Compound, Space group, Method, Result
barium platinum phosphide Ba₆PtP, No. 12, r2SCAN+rVV10, C46 -1.5 GPa
Zn2Ti2SnO7, Cmcm, r2SCAN, C44 28.6 GPa; C55 48.5 GPa; C66 37.8 GPa
wurtzite LaN, P63mc, r2SCAN, C11 131 GPa; C12 101 GPa; C13 80.5 GPa; C33 81.2 GPa; C44 40.2 GPa
Cu3NbTe3Se, R3m, r2SCAN+rVV10, C11 78.5 GPa; C12 24.8 GPa; C13 20.7 GPa; C33 65.3 GPa; C44 24.8 GPa; C14 1.6 GPa
terbium sulfide TbS₂, No. 129, r2SCAN, C11 172 GPa; C12 73.1 GPa; C13 53.3 GPa; C33 186 GPa; C44 51.0 GPa; C66 31.1 GPa
K2P3, Fddd, r2SCAN+rVV10, C44 13.4 GPa; C55 11.0 GPa; C66 10.6 GPa
BiSc₆As₂Se₃, No. 12, r2SCAN, C11 164 GPa; C12 35.5 GPa; C13 38.2 GPa; C22 147 GPa; C23 61.4 GPa; C33 142 GPa
copper indium oxide Cu₂In₂O₅, No. 33, r2SCAN and HSE06, C44 54.8 GPa; C55 77.5 GPa; C66 32.2 GPa